{"formula": "CsAgMnCl6", "sg": "P312", "xc": "r2SCAN+U+rVV10", "number of 3p electrons per chlorine atom in filled states": 5.5, "occupied Cl 3p band center relative to the valence band maximum [eV]": -2.25}